Calculated properties

Calculations on the (1 0 0) surface of Ba2CaO6Ru (Fm-3m, #225) (terminated by CaRuO4 over O and, on the other side, terminated by O over 2 Ba) with DFT-r2SCAN yield an averaged surface energy E_surf of 0.99 J m-2 and a half the trace of the mean surface stress tensor (tensile positive) of 1.2 N/m.